DFT results

compound	symmetry	functional	result
V6BaO11	P6_3/mmc, hexagonal	r²SCAN+D3	volume of the unit cell 382.0 Å³; number of formula units Z 2; volume per atom 10.61 Å³
NbNaK2O8	I-42m, tetragonal	DFT-r2SCAN	volume of the unit cell 334.0 Å³; number of formula units Z 2
Cr2LaCaO6	Pmn2_1, orthorhombic	r²SCAN+rVV10	volume of the unit cell 219.8 Å³; number of formula units Z 2; volume per atom 10.99 Å³
Ca4AsBr5	C2/m, monoclinic	HSEsol	volume of the unit cell (20 atoms) 613.2 Å³